Calculated properties

formula, space group, method, result
MgZn2Ge3As6, C2, SevenNet-0 (machine-learned potential), volume of the conventional unit cell 581.7 Å³; number of formula units Z 2
K3Sr2Ca2Bi3F20, Amm2, r2SCAN meta-GGA, volume of the conventional unit cell (Z = 2) 937.8 Å³
tantalum niobium oxide TaNb3O8, Cmmm, r2SCAN meta-GGA, volume of the conventional unit cell (24 atoms) 283.7 Å³
CaPN, P21/m, DFT (PBEsol), volume of the conventional unit cell (Z = 2) 97.61 Å³
CaPbCdO2Cl2, Cm, r2SCAN meta-GGA, volume of the conventional unit cell 291.7 Å³; number of formula units Z 2
Na2Zn3SnAs4, Cm, r2SCAN meta-GGA, volume of the conventional unit cell (Z = 2) 450.2 Å³; volume per atom 22.51 Å³
Ag2CuSbSe4, I-42m, r2SCAN+rVV10, volume of the conventional unit cell (Z = 2) 405.1 Å³
Ir-Co-Al compound IrCoAl2, P4/mmm, DFT (PBE), volume of the conventional unit cell (Z = 1) 50.80 Å³; volume per atom 12.70 Å³
Ca2Mg4AsBi3, Cm, DFT-LDA, volume of the conventional unit cell (Z = 2) 541.8 Å³
Be2ZnCdSe3Te, Pmm2, SevenNet-l3i5 (machine-learned potential), volume of the conventional unit cell 185.7 Å³; number of atoms in the cell 8
InGaNAs, R3m, MACE-MPA-0 (machine-learned potential), "volume of the conventional unit cell (hexagonal axes, 12 atoms) 233.9 Å³; volume per atom 19.49 Å³"
Zr5Se5O3, Cm, MACE-MPA-0 (machine-learned potential), volume of the conventional unit cell 541.1 Å³; number of atoms in the cell 26; volume per atom 20.81 Å³
La-Rh-Pt-Au compound La4RhPtAu2, P2/m, r2SCAN meta-GGA, volume of the conventional unit cell (8 atoms) 225.3 Å³; volume per atom 28.16 Å³
LiNiBC, P4/nmm, DFT-LDA, volume of the conventional unit cell 83.42 Å³; number of formula units Z 2
yttrium indium nitride Y7In3N2, Cmmm, r2SCAN meta-GGA, volume of the conventional unit cell 557.0 Å³; number of formula units Z 2; volume per atom 23.21 Å³
potassium phosphide K3P, P6_3/mmc, PET-OMAD-S+D3(BJ) (machine-learned potential), volume of the conventional unit cell (8 atoms) 252.2 Å³; volume per atom 31.52 Å³